{"compound": "orthorhombic Nb1 O8 Ta2 W1", "space_group": "Pmmm", "method": "DFT-PBEsol", "unit cell volume [Å³]": 138.2, "number of atoms in the cell": 12}
{"compound": "hexagonal K3 P1", "space_group": "P63/mmc", "method": "HSEsol", "unit cell volume (Z = 2) [Å³]": 271.7, "volume per atom [Å³]": 33.96}
{"compound": "C12H12F4CuN2", "space_group": "P-1", "method": "rVV10", "unit cell volume (Z = 1) [Å³]": 285.5, "volume per atom [Å³]": 9.208}
{"compound": "orthorhombic Ge1 O4 Si1", "space_group": "C2221", "method": "DFT-PBEsol", "unit cell volume [Å³]": 351.4, "number of formula units Z": 4, "volume per atom [Å³]": 14.64}
{"compound": "rhombohedral Al1 Ga1 N2", "space_group": "R-3m", "method": "revPBE", "unit cell volume (hexagonal axes) [Å³]": 111.6, "number of formula units Z": 3, "volume per atom [Å³]": 9.300}
{"compound": "wurtzite InSb", "space_group": "P63mc", "method": "DFT-PBE", "unit cell volume (Z = 2) [Å³]": 144.9}
{"compound": "rhombohedral C1 S2", "space_group": "R-3m", "method": "r²SCAN+D3(BJ)", "unit cell volume (hexagonal axes) [Å³]": 237.0, "number of formula units Z": 3}
{"compound": "triclinic ordered Ba2Zn0.5Hg0.5As0.5P1.5", "space_group": "P1", "method": "DFT-PBEsol", "unit cell volume (20 atoms) [Å³]": 586.6}